{"compound": "α-Nb3Br8", "method": "r²SCAN+rVV10", "field gradient Vzz (Nb) [×10²¹ V/m²]": -2.90, "field gradient's asymmetry (Nb)": 0.93, "quadrupole coupling size (Nb) [MHz]": 22.4, "highest NQR line (Nb) [MHz]": 3.46}
{"compound": "Al2Au4Zr3", "space_group": "C2/m", "method": "DFT-r2SCAN", "field gradient Vzz (Al) [×10²¹ V/m²]": 3.19, "field gradient's asymmetry (Al)": 0.22, "quadrupole coupling size (Al) [MHz]": 11.3, "highest NQR line (Al) [MHz]": 3.35}
{"compound": "SnF4", "space_group": "P21/c", "method": "r²SCAN+rVV10", "field gradient Vzz (Sn) [×10²¹ V/m²]": -26.9, "field gradient's asymmetry (Sn)": 0.13}
{"compound": "Ga3Cu2Zr2", "space_group": "Cmcm", "method": "DFT-r2SCAN", "field gradient Vzz (Cu) [×10²¹ V/m²]": -1.37, "field gradient's asymmetry (Cu)": 0.28, "quadrupole coupling size (Cu) [MHz]": 7.30, "highest NQR line (Cu) [MHz]": 3.70}